Computed values

We ran a learned potential, harmonic, at constant volume, without any electrons' part, on a structure that the potential relaxed and DFT didn't on CTlZr2 MAX phase and found that its harmonic heat capacity at 298 K by a learned potential is 84.8 J/(mol K).

When CN3Ta (P63/m, No. 176) is calculated with PET-MAD, harmonic, at constant volume, on a structure that the potential relaxed and DFT didn't, the harmonic heat capacity at 298 K by a learned potential is 71.5 J/(mol K).

We ran PET-MAD, harmonic, at constant volume, on a structure that the potential relaxed and DFT didn't on Lu2ZrO5 (Cmcm) and found that its harmonic heat capacity at 298 K by a learned potential is 159.2 J/(mol K).

When AgFeO4Se (P21/c, No. 14) is calculated with PET-OMat, harmonic, at constant volume, on a structure that the potential relaxed and DFT didn't, the harmonic heat capacity at 298 K by a learned potential is 141.4 J/(mol K).

When BaSc2Sn3 (P6/mmm, No. 191) is calculated with PET-MAD, harmonic, at constant volume, on a structure that the potential relaxed and DFT didn't, the harmonic heat capacity at 298 K by a learned potential is 144.0 J/(mol K).

When Na2CoGeO4 (Pmn21) is calculated with a learned potential, harmonic, at constant volume, without any electrons' part, on a structure that the potential relaxed and DFT didn't, the harmonic heat capacity at 298 K by a learned potential is 154.4 J/(mol K).

We ran a learned potential, harmonic, at constant volume, on a structure that the potential relaxed and DFT didn't on BPt8Si3 (Cm, No. 8) (element: B) and found that its harmonic heat capacity at 298 K by a learned potential is 269 J/(mol K).

When Ag2GeMnSe4 (I-4, No. 82) is calculated with a learned potential, harmonic, at constant volume, without any electrons' part, on a structure that the potential relaxed and DFT didn't, the harmonic heat capacity at 298 K by a learned potential is 189.6 J/(mol K).

When BaNa2O (P4/nmm, No. 129) is calculated with a learned potential, harmonic, at constant volume, without any electrons' part, on a structure that the potential relaxed and DFT didn't, the harmonic heat capacity at 298 K by a learned potential is 95.6 J/(mol K).

When Ag2Cl7Sc (P-1, No. 2) is calculated with a learned potential, harmonic, at constant volume, without any electrons' part, on a structure that the potential relaxed and DFT didn't, the harmonic heat capacity at 298 K by a learned potential is 233 J/(mol K).

We ran a learned potential, harmonic, at constant volume, without any electrons' part, on a structure that the potential relaxed and DFT didn't on Ni4PtZr (F-43m, No. 216) and found that its harmonic heat capacity at 298 K by a learned potential is 138.6 J/(mol K).

When CaGaSb2 (Pbam) is calculated with PET-MAD, harmonic, at constant volume, on a structure that the potential relaxed and DFT didn't, the harmonic heat capacity at 298 K by a learned potential is 96.4 J/(mol K).